KScF4 (C2/m) by r²SCAN (remark: has imaginary modes) => minimum phonon frequency (negative if imaginary) -49 cm⁻¹, ω$_{max}$ 635 cm⁻¹, highest Γ-point LO phonon wavenumber 635 cm⁻¹
LaCrRuO$_{6}$ (No. 2) by r2SCAN+U (remark: has imaginary modes) => minimum phonon frequency (negative if imaginary) -14 cm⁻¹, ω$_{max}$ 711 cm⁻¹